When Zn<sub>3</sub>In<sub>2</sub>Se<sub>6</sub> (zinc indium selenide) (space group R3) is calculated with r²SCAN+rVV10, the shear modulus is 22.5 GPa, the Young's modulus is 58.2 GPa, the Poisson ratio is 0.29, the density is 5.39 g/cm³, the hydrostatic bulk modulus is 46.3 GPa and the universal anisotropy index is 0.33.
When Ru<sub>2</sub>Si (ruthenium silicide) (space group I4/mmm) is calculated with r2SCAN, the shear modulus is 157 GPa, the Young's modulus is 398 GPa, the Poisson ratio is 0.27, the density is 9.92 g/cm³, the hydrostatic bulk modulus is 288 GPa and the universal anisotropy index is 0.01. When Ru2Si (orthorhombic, Pnma) is measured, the density is 9.75 g/cm³.
When Mn<sub>2</sub>F<sub>5</sub> (manganese fluoride) (space group Cmcm) is calculated with r²SCAN+U, the shear modulus is 24 GPa and the Young's modulus is 65 GPa.
When Ca2 O9 Pb1 Si3 (space group P-1) is calculated with r2SCAN, the shear modulus is 40.4 GPa, the Young's modulus is 102 GPa, the Poisson ratio is 0.26, the density is 4.35 g/cm³, the hydrostatic bulk modulus is 70.2 GPa and the universal anisotropy index is 0.67. In experiments on it, the density is 4.31 g/cm³ (margarosanite).
We ran r2SCAN on Ba3 O6 Sb2 (space group P-1) and found that its shear modulus is 20.4 GPa, its Young's modulus is 53.1 GPa, its Poisson ratio is 0.30, its density is 5.57 g/cm³, its hydrostatic bulk modulus is 43.6 GPa and its universal anisotropy index is 1.1.
When ordered Hf<sub>0.75</sub>Zr<sub>0.25</sub>Se<sub>2</sub> (space group R-3m) is calculated with r²SCAN+rVV10, the shear modulus is 18.0 GPa, the Young's modulus is 45.8 GPa, the Poisson ratio is 0.27, the density is 6.70 g/cm³, the hydrostatic bulk modulus is 26.8 GPa and the universal anisotropy index is 10.
When HfNb2Fe9 (space group R-3m) is calculated with r2SCAN, the shear modulus is 94.7 GPa, the Young's modulus is 239 GPa, the Poisson ratio is 0.26, the density is 8.87 g/cm³, the hydrostatic bulk modulus is 169 GPa and the universal anisotropy index is 0.10.
When Fe<sub>3</sub>CoB<sub>4</sub> (iron cobalt boride) (space group Pm) is calculated with r2SCAN, the shear modulus is 159 GPa and the Young's modulus is 391 GPa.